DFT results

[r2SCAN+rVV10] Zn₂SnO₄ (100) [spinel (110)] on HfPdSn (110): interfacial work of separation = 2.75 J/m², minimum interfacial distance = 1.92 Å, interfacial dipole = 0.51 eV
[PET-MAD-S 1.6 (machine-learned potential)] monoclinic Na₂CaHfTe₄ (#10) (remark: without LO-TO splitting): ω_max(Γ) = 212 cm⁻¹
[hybrid DFT (HSE06)] monoclinic AgZnInSe₃ (010) (#8), top layer AgZnInSe₃, then AgZnInSe₃, from the bulk band edges: surface electron affinity = 4.68 eV
[r2SCAN+rVV10 with HSE06 band edges] MgI₂ (0001)/AlInAs₂ (100) [zincblende (110)] junction: E_v(MgI₂) - E_v(AlInAs₂) = -1.48 eV, E_c(MgI₂) - E_c(AlInAs₂) = 1.26 eV
[DFT (r2SCAN)] La3Si2O8F (C2/c), at 300 K: lattice contribution to the thermal conductivity parallel to a = 2.0 W/(m K), κ_L,b = 2.3 W/(m K), lattice thermal conductivity along the c axis = 2.5 W/(m K)
[hybrid DFT (HSE06)] orthorhombic Ti₂Ag₃Al₃ (#47) (remark: doubtful: it includes the strain energy of another functional's geometry): enthalpy of formation = -0.14 eV per atom
[DFT (r2SCAN)] monoclinic Y₂ZnO₄ (#12): electron effective mass at 11° from the c axis = 0.57 mₑ, effective mass of electrons along the crystallographic b axis = 0.58 mₑ, electron effective mass at 11° from the normal to the bc plane = 0.64 mₑ
[hybrid DFT (HSE06)] calcite-type AlBO3 (R-3c), (01-18) surface, ending in O over AlBO, from the bulk band edges: surface electron affinity = 0.91 eV
[DFT (PBEsol)] tetragonal Ga₂PN (#123), ε_biax = -1.2% in the (001) plane: softest optical mode frequency at q = 0 (negative if unstable) = -230.2 cm⁻¹
[MACE-MPA-0+D3(BJ) (machine-learned potential)] Ga2TeS (P63mc), +2.4% biaxial strain in the (0001) plane: energy difference ΔE with respect to the unstrained lattice = 6.610 meV atom⁻¹, mean in-plane stress σ_∥ (positive = tensile) = 1.708 GPa
[DFT (r2SCAN)] Ba2AgIn3Al4 (P-4m2): mean imaginary part of the interband dielectric function from 800 to 2500 nm = 27
[DFT (r2SCAN)] Mg3Pd12Sn (P4/mmm): principal component of the electric field gradient at the tin site = -0.91 ×10²¹ V/m², EFG asymmetry parameter η at the Sn site = 0.00